DFT results

Ti3CrAl2 (space group Cmmm) was studied in r2SCAN, harmonic, where its highest frequency in the r²SCAN phonon dispersion equals 405 1/cm, its lowest wavenumber of the cell-doubling phonons calculated with r2SCAN (negative if imaginary) equals 55 1/cm and its r2SCAN upper-to-lower edge frequency ratio of the lowest phonon band gap (1 if no gap) equals 1.00.